Computed values

| formula | space group | theory | result |
|---|---|---|---|
| Au2ReCl8 | No. 2 | r²SCAN+rVV10 | abs(m_spin) on Au (SOC) 0.16 μ_B; abs(m_spin) on Re (SOC) 1.14 μ_B; net spin moment with SOC 1.36 μB per formula unit |
| CdWF6 | C2/m | r²SCAN+U+rVV10 | abs(m_spin) on W (SOC) 0.89 μ_B; net spin moment with SOC 1.96 μB per formula unit |
| Ce2HTe2F | No. 187 | DFT (r2SCAN) | abs(m_spin) on Ce (SOC) 0.94 μ_B; net spin moment with SOC 1.98 μB per formula unit |
| K3NpTi2Te6 | No. 12 | r²SCAN+rVV10 | abs(m_spin) on Np (SOC) 3.62 μ_B; abs(m_spin) on Ti (SOC) 1.02 μ_B; net spin moment with SOC 5.89 μB per formula unit |
| SrPu(PO4)2 | No. 12 | DFT (r2SCAN) | abs(m_spin) on Pu (SOC) 3.39 μ_B; net spin moment with SOC 3.85 μB per formula unit |
| Y4GaSn | No. 15 | DFT (r2SCAN) | abs(m_spin) on Y (SOC) 0.20 μ_B; net spin moment with SOC 1.94 μB per formula unit |
| Li2ScPaSe4 | No. 10 | DFT (r2SCAN) | abs(m_spin) on Sc (SOC) 0.23 μ_B; abs(m_spin) on Pa (SOC) 1.02 μ_B |
| TaNb2VSe8 | No. 160 | r²SCAN+rVV10 | abs(m_spin) on Ta (SOC) 0.31 μ_B; abs(m_spin) on Nb (SOC) 0.52 μ_B; abs(m_spin) on V (SOC) 1.14 μ_B; net spin moment with SOC 3.39 μB per formula unit |
| FrCoVF6 | No. 12 | r²SCAN+U | abs(m_spin) on Co (SOC) 2.63 μ_B; abs(m_spin) on V (SOC) 1.52 μ_B; net spin moment with SOC 1.00 μB per formula unit |
| Na4In3NpS8 | No. 166 | DFT (r2SCAN) | abs(m_spin) on Np (SOC) 3.35 μ_B; net spin moment with SOC 3.71 μB per formula unit |
| CsMgTiI6 | No. 5 | r²SCAN+U+rVV10 | abs(m_spin) on Ti (SOC) 0.96 μ_B; net spin moment with SOC 1.00 μB per formula unit |
| Na4Sc3CrTe8 | No. 166 | r²SCAN+rVV10 | abs(m_spin) on Cr (SOC) 3.24 μ_B |
| PbPaCl6 | No. 12 | r²SCAN+rVV10 | abs(m_spin) on Pa (SOC) 0.86 μ_B; net spin moment with SOC 0.94 μB per formula unit |
| TaCo | No. 62 | DFT (r2SCAN) | abs(m_spin) on Co (SOC) 0.97 μ_B |
| KLiU2S5 | I4/mcm | DFT (r2SCAN) | abs(m_spin) on U (SOC) 1.74 μ_B |
| FeRu4Ir3 | No. 31 | DFT (r2SCAN) | abs(m_spin) on Fe (SOC) 3.09 μ_B |
| RbCrTeO6 | No. 149 | DFT (r2SCAN) | abs(m_spin) on Cr (SOC) 0.94 μ_B |
| HfTiAu6 | No. 25 | DFT (r2SCAN) | abs(m_spin) on Ti (SOC) 0.33 μ_B; net spin moment with SOC 0.36 μB per formula unit |
| Co2MnTe3 | No. 11 | r²SCAN+rVV10 | abs(m_spin) on Mn (SOC) 3.89 μ_B |
| Hf2Co2Ir2InAl | No. 115 | DFT (r2SCAN) | abs(m_spin) on Co (SOC) 1.50 μ_B |
| Ce2RhIr3Si4 | No. 115 | DFT (r2SCAN) | abs(m_spin) on Ce (SOC) 0.61 μ_B |
| Cs2Ce2PuSe6 | C2/m | r²SCAN+rVV10 | abs(m_spin) on Ce (SOC) 0.75 μ_B; abs(m_spin) on Pu (SOC) 4.36 μ_B |
| LiCmW2O8 | No. 2 | DFT (r2SCAN) | absolute local spin moment on curium including SOC 6.28 μ_B |
| CoNi8Ir2 | No. 12 | DFT (r2SCAN) | abs(m_spin) on Co (SOC) 2.09 μ_B; abs(m_spin) on Ni (SOC) 0.79 μ_B; abs(m_spin) on Ir (SOC) 0.53 μ_B; net spin moment with SOC 8.89 μB per formula unit |